According to r²SCAN, Ni2La4CaN3 (space group No. 38) has a net magnetic moment of 0.00 μB/formula unit. According to HSE, chalcopyrite AlGaAs2 has a total magnetic moment of 0.00 μB/formula unit. According to r²SCAN, Al2GaCo (space group No. 63) has a total magnetic moment per formula unit of 0.00 μ_B. According to r²SCAN, TaNbCo (space group Fmmm) has a total magnetic moment of 0.00 μB per formula unit. At the r²SCAN level, Hg2CaO3 (space group No. 15) shows a magnetic moment of 0.00 μB per formula unit. At the r²SCAN level, Fe4Ni (space group Fmmm) shows a total spin moment of 11.44 μB per formula unit. According to r²SCAN, EuSiB2O6 (space group P1) (remark: the magnetic order is undecided) has a total magnetic moment of 7.0 μB per formula unit. According to r2SCAN+rVV10, ZnRbHTe (space group No. 11) has a total magnetic moment of 0.00 μB/formula unit. According to r²SCAN, RhSc3O6 (space group No. 148) has a net moment per formula unit of 0.00 μB. According to HSE, Ba5Nb2O9 (space group P63/mmc) has a total magnetic moment of 0.00 μB per formula unit. At the r²SCAN level, Ru2K4OF10 (space group No. 139) shows a net magnetic moment of 0.00 μB per formula unit. According to r²SCAN, V2NiNaO6 (space group No. 71) (remark: the magnetic order is undecided) has a magnetic moment per formula unit of 1.0 μB. At the MS-B86bl level, FeGa2Al6 (space group P-62m) shows a magnetic moment per formula unit of 0.41 μB. At the r2SCAN+rVV10 level, Sr2Al2O5 (space group Ima2) shows a total spin moment per formula unit of 0.00 μB. According to PBEsol+SOC, Al4Mn8TiTa3 (space group No. 221) (remark: another spin order may be lower) has a total magnetic moment of 8.91 μB/formula unit. At the r²SCAN level, Li4Ba3N (space group P63/m) shows a total magnetic moment of 0.00 μB/formula unit.